Calculated properties

According to PET-MAD-S 1.6 (machine-learned potential), Sc3Te4 (No. 12) has a unit cell volume of 406.9 Å³ and a number of atoms in the cell of 14.
At the PET-MAD-S 1.6 (machine-learned potential) level, Ba3Ca (P4/mmm) shows a conventional cell volume (4 atoms) of 231.1 Å³.
According to PET-MAD-S 1.6 (machine-learned potential), B3 aluminum phosphide has a volume of the unit cell of 164.2 Å³ and a number of atoms in the cell of 8.
According to r²SCAN+rVV10, Be3CdS4 (No. 4) has a unit cell volume (Z = 8) of 1055 Å³ and a volume per atom of 16.49 Å³.
At the PET-MAD-S 1.6+D3(BJ) (machine-learned potential) level, ZrSPo (No. 62) shows a cell volume V (12 atoms) of 336.6 Å³.
At the rev-vdW-DF2 level, HfMnO2Br2 (No. 25) shows a volume of the unit cell (6 atoms) of 121.7 Å³.
According to HSE, K2LiAlH6 (Fm-3m) has a volume of the conventional unit cell of 472.1 Å³, a number of formula units Z of 4 and a volume per atom of 11.80 Å³.
According to GGA-PBEsol, Hf2PbBaO6 (No. 25) has a unit cell volume of 141.6 Å³ and a number of formula units Z of 1.